Calculated properties

formula, symmetry, functional, result
trigonal calcium scandium sulfide (CaSc2S3), P-3m1, r²SCAN, electric field gradient Vzz at Ca -0.62 ×10²¹ V/m²; EFG asymmetry parameter η at the Ca site 0.00; magnitude of the Ca quadrupole coupling constant 0.610 MHz; maximum calcium nuclear quadrupole resonance (NQR) frequency 0.131 MHz; electric field gradient Vzz at Sc 0.14 ×10²¹ V/m²; EFG asymmetry parameter η at the Sc site 0.00
Ti3VGa2, P-3m1, r²SCAN, electric field gradient Vzz at V -0.58 ×10²¹ V/m²; EFG asymmetry parameter η at the V site 0.00; magnitude of the V quadrupole coupling constant 0.734 MHz; maximum vanadium nuclear quadrupole resonance (NQR) frequency 0.157 MHz; electric field gradient Vzz at Ga 1.81 ×10²¹ V/m²; EFG asymmetry parameter η at the Ga site 0.00
Sr3Ga2ZrO8, P-3m1, r²SCAN, electric field gradient Vzz at Ga -10.8 ×10²¹ V/m²; EFG asymmetry parameter η at the Ga site 0.00; magnitude of the Ga quadrupole coupling constant 44.8 MHz; maximum gallium nuclear quadrupole resonance (NQR) frequency 22.4 MHz; electric field gradient Vzz at Zr -3.88 ×10²¹ V/m²; EFG asymmetry parameter η at the Zr site 0.00
orthorhombic thallium lutetium beryllium sulfide (TlLuBeS3), Cmcm, r²SCAN, electric field gradient Vzz at Tl 4.20 ×10²¹ V/m²; EFG asymmetry parameter η at the Tl site 0.74; electric field gradient Vzz at Lu 9.86 ×10²¹ V/m²; EFG asymmetry parameter η at the Lu site 0.27; magnitude of the Lu quadrupole coupling constant 832 MHz; maximum lutetium nuclear quadrupole resonance (NQR) frequency 177 MHz